Calculated properties

DFT (PBE) gives MgNiO2 (magnesium nickel oxide) (P3m1) a unit cell volume of 113.6 Å³, a number of atoms in the cell of 12 and a volume per atom of 9.468 Å³. r2SCAN meta-GGA gives Fr2Ga2OP2 (C2/m) a unit cell volume of 365.5 Å³ and a number of atoms in the cell of 14. HSE06 hybrid DFT gives As2Ba4Cs3RbSb2 (I4mm) a unit cell volume of 1184 Å³ and a number of formula units Z of 2. MACE-MPA-0 (machine-learned potential) gives CNSc4 (C2/m) a unit cell volume (Z = 2) of 200.4 Å³ and a volume per atom of 16.70 Å³. DFT-LDA gives Ba3Sn2O7 (I4/mmm) a unit cell volume (24 atoms) of 362.2 Å³. EAM (force field) gives intermetallic Cu2Al3 (P-3m1) a unit cell volume of 79.78 Å³ and a number of atoms in the cell of 5. DFT (PBE) gives defect chalcopyrite CdAl2Se4 (I-4) a unit cell volume (14 atoms) of 374.6 Å³. DFT (PBEsol) predicts that β-HV2 (C2/m) has a unit cell volume of 55.87 Å³ and a number of atoms in the cell of 6. DFT-LDA predicts that Cs4Cu3AgO4 (Fmm2) has a unit cell volume (48 atoms) of 1121 Å³. HSE06 hybrid DFT predicts that intermetallic La2YCd (P4/mmm) has a unit cell volume (4 atoms) of 128.7 Å³. SevenNet-0 (machine-learned potential) gives W a unit cell volume of 32.46 Å³, a number of atoms in the cell of 2 and a volume per atom of 16.23 Å³. HSE06+D3(BJ) gives BrGaI (C2/m) a unit cell volume of 427.7 Å³ and a number of formula units Z of 4.